First-principles data

compound  symmetry  system  theory  remark  result
Na2LiGaI4  I4/mmm  -  DFT-r2SCAN  -  softest optical mode frequency at q = 0 (negative if unstable) -76.38 cm^-1
BaSc(AsO₄)₂  C2/m  -  DFT-HSE06  -  largest sphere-integrated O moment magnitude 0.37 Bohr magnetons
K₂CrO₄  Pnma  -  DFT-r2SCAN  -  average Bader volume of K 19.2 Å³; average Bader volume of Cr 7.1 Å³; average Bader volume of O 17.6 Å³
SrNiCu2Ga4  R-3m  -  DFT-r2SCAN  -  V/N 17 Å3/atom
Zr₂FeAl₃  P6₃/mmc  -  DFT-r2SCAN  -  net spin moment 0.0 Bohr magnetons per atom
gadolinium gallium garnet (Gd₃Ga₅O₁₂)  -  -  DFT-HSE06  -  heat of formation -2.6 eV per atom
SrCa₂Al  P4/mmm  -  DFT-r2SCAN  -  closest Ca–Al contact distance 3.26 Å; nearest-neighbour Sr–Sr distance 3.83 Å
trigonal BeF₂(101̄0)/rhombohedral InGaZnO₄(112̄0) interface  -  -  r2SCAN+rVV10 with HSE06 band edges  -  valence band lineup (BeF₂ measured from InGaZnO₄) -3.73 eV; conduction band lineup (BeF₂ measured from InGaZnO₄) 4.35 eV
Ca₃NF₃  P2₁/m  -  DFT (LDA)  -  V/N 14 Å3/atom
Ni₂AsTe₂  P6₃/mmc  -  r2SCAN+rVV10  metallic, and in good metals electrons carry most of the heat  Pugh's ductility index (B/G) 2.86; longitudinal sound velocity 2.88 km/s; transverse acoustic velocity 1.41 km/s; average speed of sound 1.58 km/s; θ_Debye 174 K; κL,min 0.43 W/m·K
YAg2SbS4  P2/m  electrons  r2SCAN+SOC  The undoped crystal's own electrons and holes change the coefficient by 10 μV/K or more up to 10¹⁸ per cm³ at 600 K and up to 10¹⁹ at 900 K, and the second set's often at heavier doping and lower temperature too. Those values hang on the gap, and on giving electrons and holes the same relaxation time. r2SCAN usually makes a gap too narrow. HSE06 gives these bands a gap of 0.79 eV  S (300 K, doping 1e+18 cm⁻³) -403 uV/K; S (300 K, doping 1e+19 cm⁻³) -217 uV/K; S (300 K, doping 1e+20 cm⁻³) -85 uV/K; S (300 K, doping 1e+21 cm⁻³) -39 uV/K
Ca₃PbTe₄  Pmmm  -  r2SCAN+rVV10  -  V/N 33 Å3/atom
TaSe₄Cl₆  P1̄  -  r2SCAN+rVV10 shifted to the HSE06 gap  -  refractive index in the long-wavelength limit 2.28; clamped-ion dielectric permittivity ε(∞) 5.18; real refractive index (589 nm) 2.40; zero-frequency electronic birefringence Δn(0) 0.468; optical birefringence at 589 nm 0.659; direct absorption edge (α = 1 μm⁻¹) 1.38 eV
ordered Hf₀.₅Zr₀.₅PdAu₂  P2/c  -  DFT-r2SCAN  -  V/N 17 Å3/atom
YPt₉Sn₂  P4/mmm  -  DFT-r2SCAN  -  dip position in the reflection spectrum 700 nm; reflectance R(λ_dip) 53 %
TiRhAl₂  P4mm  fixed TiAgAl₂ cell  DFT-PBEsol  -  electronic DOS in a window of about ±0.2 eV centered on the Fermi energy 0.748 states/eV per atom; average vF 2.619 10⁵ m/s